DFT results

According to PBEsol, lanthanum scandium phosphide (LaSc3P4) in No. 221 has a volume of 20.5 Å³ per atom. According to r2SCAN, sodium zinc tin oxide (Na2ZnSnO4) in No. 10 has a volume of 11.4 Å³ per atom.